{"formula": "SrAu₄Sn", "sg": "F4̄3m, No. 216", "xc": "DFT (r2SCAN)", "interband ε2 (3 eV)": 12, "interband ε2 (5 eV)": 5.3}
{"formula": "Ta₂Nb₅Ir", "sg": "I4/mmm, No. 139", "xc": "DFT (r2SCAN)", "interband ε2 (0.5 eV)": 73, "interband ε2 (0.75 eV)": 70, "interband ε2 (1 eV)": 51, "interband ε2 (1.25 eV)": 42, "interband ε2 (1.5 eV)": 35, "interband ε2 (2 eV)": 29}
{"formula": "Ta₃RhIr₂", "sg": "P4/mmm, No. 123", "xc": "DFT (r2SCAN)", "interband ε2 (0.5 eV)": 40, "interband ε2 (0.75 eV)": 21, "interband ε2 (1 eV)": 13, "interband ε2 (1.25 eV)": 8.6, "interband ε2 (1.5 eV)": 8.9, "interband ε2 (2 eV)": 18}
{"formula": "Ca2Rh3PtGe4", "sg": "P-4m2", "xc": "DFT (r2SCAN)", "interband ε2 (3 eV)": 7.3, "interband ε2 (5 eV)": 6.3}
{"formula": "Zr₃IrPtAuZn₃", "sg": "P6̄, No. 174", "xc": "DFT (r2SCAN)", "interband ε2 (0.5 eV)": 115, "interband ε2 (0.75 eV)": 47, "interband ε2 (1 eV)": 22, "interband ε2 (1.25 eV)": 19, "interband ε2 (1.5 eV)": 18, "interband ε2 (2 eV)": 25}
{"formula": "La2YCBi", "sg": "P4/mmm", "xc": "r²SCAN+rVV10", "interband ε2 (0.5 eV)": 13, "interband ε2 (0.75 eV)": 21, "interband ε2 (1 eV)": 25, "interband ε2 (1.25 eV)": 19, "interband ε2 (1.5 eV)": 11, "interband ε2 (2 eV)": 6.0}
{"formula": "ordered Nb₃Ga₀.₅Al₀.₅", "sg": "Pm3̄, No. 200", "xc": "DFT (r2SCAN)", "interband ε2 (3 eV)": 23, "interband ε2 (5 eV)": 10}
{"formula": "AgAuZn", "sg": "Imm2, No. 44", "xc": "DFT (r2SCAN)", "interband ε2 (0.5 eV)": 17, "interband ε2 (0.75 eV)": 22, "interband ε2 (1 eV)": 32, "interband ε2 (1.25 eV)": 17, "interband ε2 (1.5 eV)": 11, "interband ε2 (2 eV)": 4.5}